* La2PtCuGe2 (space group P-6m2): r2SCAN meta-GGA electrons per atom (filled shells, La 5d) 2.0, band centre from the Fermi level (filled shells, La 5d) -2.33 eV, electrons per atom (filled shells, La 4f) 0.2, band centre from the Fermi level (filled shells, La 4f) -1.51 eV, electrons per atom (filled shells, Pt 5d) 8.9, band centre from the Fermi level (filled shells, Pt 5d) -3.42 eV
* huntite-type SmFe3(BO3)4 (01-12) surface, top layer a half-occupied layer of O, then FeB, a half-occupied layer of O and O, from the bulk band edges: r2SCAN+U (remark: 4f levels left out) surface electron affinity 4.12 eV
* C8H12NNaO10 (space group P-1): r2SCAN+rVV10 shear modulus 7.8 GPa, Young's modulus 20.8 GPa, Poisson ratio 0.34, density 1.70 g/cm³, hydrostatic bulk modulus 20.4 GPa, universal anisotropy index 1.5
* Ti2MoNi (space group Fm-3m): r2SCAN meta-GGA density 7.204 g/cm³, mean distance to the nearest neighbour 2.656 Å, lattice constant a 6.135 Å, mean distance from the Ni site to its 8 nearest neighbours 2.656 Å
* BaLaTi2O5 (space group P4/mmm): vdW-DF3-opt2 theoretical band gap 0.00 eV
* Ru2Rh9Pt (space group P4/mmm): r2SCAN meta-GGA shear modulus 167 GPa, Young's modulus 420 GPa, Poisson ratio 0.26, density 13.3 g/cm³, hydrostatic bulk modulus 290 GPa, universal anisotropy index 0.25
* HfVWSi6 (space group Fmm2): DFT (PBEsol) volume 13.9 Å³/atom
* Na2Sr3PaSe6 (space group C2/m): r2SCAN+rVV10 theoretical least direct gap 0.97 eV, theoretical band gap with spin-orbit coupling 0.81 eV
* Zn12InGa7 (space group R-3m): r2SCAN meta-GGA absorption of a small sphere in water (400 to 700 nm) 3.7 μm²/μm³, absorption of a small sphere in water (700 to 1350 nm) 1.0 μm²/μm³
* Y12Cu5Bi (space group Immm): r2SCAN meta-GGA electrons per atom (filled shells, Y 4d) 2.1, band centre from the Fermi level (filled shells, Y 4d) -1.45 eV, electrons per atom (filled shells, Cu 3d) 9.7, band centre from the Fermi level (filled shells, Cu 3d) -3.44 eV, electrons per atom (filled shells, Bi 6s) 1.7, band centre from the Fermi level (filled shells, Bi 6s) -11.45 eV
* LiAu4Al (space group C2/m): r2SCAN meta-GGA theoretical band gap 0.00 eV
* V3O5F (space group Pmn2_1): r2SCAN+U shifted to the HSE06 gap refractive index at long wavelengths 2.90, electronic permittivity 8.41, refractive index at 589 nm 2.62, birefringence at long wavelengths 0.314, birefringence at 589 nm 1.559, onset of direct absorption at 1 per μm 1.51 eV
* MgPbS2 (11-20) surface (space group R-3m), d_slab = 3.9 Å: HSE06+BSE binding energy of the lowest direct exciton 1.399 eV, energy of the lowest bright exciton 2.330 eV
* Al4As2S3 (space group C2): r2SCAN meta-GGA energy of formation -0.94 eV/atom
* Bi2Te2O7 (space group C2/m): r2SCAN meta-GGA theoretical band gap 2.95 eV
* Cs3Sr2CaBr9 (space group P-3m1): r2SCAN+rVV10 energy above hull 29 meV/atom, cohesive energy 3.71 eV/atom, density 3.74 g/cm³
* LaLuScAg3 (space group I4/mmm): vdW-DF-C09 density of states within about 0.4 eV of the Fermi level 0.918 states/eV per atom
* NiSc7I12 (space group R-3): r2SCAN+rVV10 bulk over shear modulus 1.40, longitudinal sound speed 3.13 km/s, transverse sound speed 1.89 km/s, mean sound speed 2.09 km/s, Debye temperature 196 K, minimum lattice thermal conductivity 0.38 W/(m K)
* IrPdSi2 (space group Pmc21): r2SCAN meta-GGA unscreened plasma energy of free electrons 3.82 eV, least unscreened plasma energy over polarisations 2.42 eV, lowest plasmon 20.34 eV, sunlight absorbed by an opaque piece 54 %, daylight through a 10 nm film 30 %, width of hyperbolic range 0.00 eV
* NaYbP2S6 (space group P-1): DFT (PBE) energy of formation -0.80 eV/atom
* La3Co2B2N3 (space group I4/mmm): r2SCAN meta-GGA unscreened plasma energy of free electrons 2.47 eV, least unscreened plasma energy over polarisations 2.02 eV, lowest plasmon 12.45 eV, sunlight absorbed by an opaque piece 60 %, daylight through a 10 nm film 35 %, width of hyperbolic range 0.00 eV
* LaAcPd2P2 (space group P-3m1): r2SCAN meta-GGA nearest neighbours (Pd–P) 2.49 Å, nearest neighbours (La–P) 3.17 Å, nearest neighbours (Ac–Pd) 3.26 Å
* Pd6PtAu2 (space group C2/m): r2SCAN meta-GGA log moment slope with log volume 2.04, hydrostatic bulk modulus 183 GPa
* Sc5Ge3S (space group P63/mcm): r2SCAN meta-GGA absorption of a small sphere in water (400 to 700 nm) 13 μm²/μm³, absorption of a small sphere in water (700 to 1350 nm) 5.6 μm²/μm³